| Crystal | Symmetry | Theory | Remark | Result |
|---|---|---|---|---|
| Cd2TeSe | Cm | vdW-DF-cx | - | unit cell volume (16 atoms) 497.5 Å³ |
| AuMg2GaO4 | I-42m | MACE-MPA-0 (machine-learned potential) | - | volume of the conventional unit cell (Z = 2) 212.4 Å³ |
| SrCr2C2 | I4/mmm | HISS | doubtful | volume of the unit cell (10 atoms) 151.7 Å³; volume per atom 15.17 Å³ |
| Mg3ZnSe3S | Cm | PET-OMAD-S (machine-learned potential) | - | unit cell volume 388.3 Å³; number of formula units Z 2 |
| Cu2GeS3 (copper germanium sulphide) | Imm2, no. 44 | DFT-r2SCAN | - | unit cell volume (12 atoms) 219.6 Å³ |
| Sn6Ge2Te5Se3 | Immm | SG4 | - | cell volume V 881.5 Å³; number of formula units Z 2 |
| Zn3MnVN4 | P-43m | DFT-r2SCAN | - | cell volume V 114.2 Å³; number of atoms in the cell 9 |
| CaPdPO6 | P312, no. 149 | DFT-PBEsol | - | volume of the unit cell (Z = 1) 102.0 Å³ |
| HfTaSi | Ima2, no. 46 | DFT-PBEsol | - | cell volume V (Z = 4) 202.3 Å³ |
| CsTeF5 | Pnma | DFT-r2SCAN | - | cell volume (Z = 4) 560.3 Å³; volume per atom 20.01 Å³ |
| Y3O3ICl2 | C2/m | r²SCAN+rVV10 | - | unit-cell volume 747.0 Å³; number of atoms in the cell 36 |
| Y2LuScS6 | C2/m, no. 12 | DFT (LDA) | - | cell volume V (20 atoms) 400.6 Å³ |
| BaSrAu3Ge4As | Pmm2, no. 25 | SevenNet-0 (machine-learned potential) | - | volume of the unit cell 234.2 Å³; number of formula units Z 1 |
| Cu2CdSiSe4 | Pmn21 | r²SCAN+rVV10 | - | unit-cell volume (16 atoms) 353.4 Å³; volume per atom 22.09 Å³ |
| Al3BO6 | P1 | DFT-r2SCAN | - | unit cell volume (Z = 2) 168.4 Å³; volume per atom 8.420 Å³ |
| Au2AlGaSe4 | I-4 | DFT-PBEsol | - | unit-cell volume 384.2 Å³; number of atoms in the cell 16 |
| Rb2Rh2NpS6 | C2/m | DFT-r2SCAN | - | unit cell volume 531.3 Å³; number of formula units Z 2 |
| HgGaAlTe4 | I-4, no. 82 | r²SCAN+rVV10 | - | volume of the conventional unit cell 446.9 Å³; number of formula units Z 2; volume per atom 31.92 Å³ |
| MnPt(CN)2 | Cmcm | DFT-r2SCAN | - | cell volume (Z = 4) 293.8 Å³ |
| ordered W0.75Mo0.25 | Cmmm, no. 65 | PW91 | - | unit-cell volume (8 atoms) 128.7 Å³ |
| MgZn2Sb2 | C2/m | SevenNet-0 (machine-learned potential) | - | unit-cell volume (10 atoms) 244.6 Å³ |
| ZnGa2TiO6 | P63mc, no. 186 | DFT-r2SCAN | - | conventional cell volume (60 atoms) 636.6 Å³ |
| HfZrTaNb5S12 | P1, no. 1 | GFN1-xTB (tight binding) | - | volume of the conventional unit cell 405.8 Å³; number of formula units Z 1 |
| PbCd5Te6 | R3, no. 146 | DFT-PBEsol | - | cell volume V (hexagonal axes) 1294 Å³; number of atoms in the cell 36; volume per atom 35.93 Å³ |
| Pt2Al | I4/mmm, no. 139 | DFT-HSE06 | - | cell volume V 87.12 Å³; number of atoms in the cell 6; volume per atom 14.52 Å³ |
| Cs2CrTiCl6 | C2/m, no. 12 | r²SCAN+U+rVV10 | - | cell volume V (20 atoms) 550.0 Å³ |
| Fe (elemental iron) | Fm-3m, no. 225 | MEAM (force field) | - | volume of the unit cell (4 atoms) 47.09 Å³ |
| UNi4Sn | F-43m | MACE-MPA-0 (machine-learned potential) | - | unit cell volume (Z = 4) 351.6 Å³ |
| MgIr2Ge | Fm-3m, no. 225 | vdW-DF-cx | - | unit cell volume 229.7 Å³; number of atoms in the cell 16 |
| Ca2SrP2O8 | R-3m, no. 166 | r²SCAN+rVV10 | - | unit cell volume (hexagonal axes) 454.5 Å³; number of formula units Z 3; volume per atom 11.65 Å³ |
| Bi2Ge2O7 | C2/m, no. 12 | DFT-PBEsol | - | volume of the conventional unit cell (22 atoms) 326.5 Å³ |
| wurtzite magnesium monosulfide | P63mc, no. 186 | DFT-r2SCAN | - | unit cell volume 90.32 Å³; number of formula units Z 2; volume per atom 22.58 Å³ |